formula; space group; method; result
Y3NiAg; C2/m; DFT-r2SCAN; "energy above the convex hull 64 meV per atom; cohesive energy E_c 4.20 eV/atom; electronic density of states at the Fermi level N(E_F) 0.87 per eV per atom; bare electronic specific heat coefficient γ 10.30 mJ/(mol K²); theoretical density 5.81 g/cm3"
Zn5Pd4Ir; P4/mmm, No. 123; DFT-r2SCAN; "energy above the convex hull 11 meV per atom; cohesive energy E_c 3.61 eV/atom; electronic density of states at the Fermi level N(E_F) 0.26 per eV per atom; bare electronic specific heat coefficient γ 6.1 mJ/(mol K²); theoretical density 11.36 g/cm3; E_form (SOC) -0.519 eV/atom"
In3Rh2Sc2; C2/m, No. 12; DFT-r2SCAN; "energy above the convex hull 62 meV per atom; cohesive energy E_c 4.42 eV/atom; electronic density of states at the Fermi level N(E_F) 0.47 per eV per atom; bare electronic specific heat coefficient γ 7.70 mJ/(mol K²); theoretical density 7.67 g/cm3"
Cu2TiZr2Hf; P4mm, No. 99; DFT-r2SCAN; "energy above the convex hull 13 meV per atom; cohesive energy E_c 5.16 eV/atom; electronic density of states at the Fermi level N(E_F) 0.54 per eV per atom; bare electronic specific heat coefficient γ 7.62 mJ/(mol K²); theoretical density 8.22 g/cm3; E_form (SOC) -0.122 eV/atom"
La3Pt8Au; R3m; DFT-r2SCAN; "energy above the convex hull 0.0 meV per atom; cohesive energy E_c 6.08 eV/atom; electronic density of states at the Fermi level N(E_F) 0.56 per eV per atom; bare electronic specific heat coefficient γ 15.8 mJ/(mol K²); theoretical density 15.54 g/cm3; E_form (SOC) -0.994 eV/atom"
Al4MnCr; P4/mmm, No. 123; DFT-r2SCAN; "energy above the convex hull 65 meV per atom; cohesive energy E_c 3.69 eV/atom; electronic density of states at the Fermi level N(E_F) 0.31 per eV per atom; bare electronic specific heat coefficient γ 4.38 mJ/(mol K²); theoretical density 4.22 g/cm3"
BaY3Ir; P21/m; DFT-r2SCAN; "energy above the convex hull 94 meV per atom; cohesive energy E_c 4.69 eV/atom; electronic density of states at the Fermi level N(E_F) 0.82 per eV per atom; bare electronic specific heat coefficient γ 9.65 mJ/(mol K²); theoretical density 5.99 g/cm3; E_form (SOC) -0.379 eV/atom"
Bi2Sc2Sr2S; I4/mmm, No. 139; r2SCAN+rVV10; "energy above the convex hull 46 meV per atom; cohesive energy E_c 4.22 eV/atom; electronic density of states at the Fermi level N(E_F) 0.69 per eV per atom; bare electronic specific heat coefficient γ 11.41 mJ/(mol K²); theoretical density 5.81 g/cm3; E_form (SOC) -1.272 eV/atom"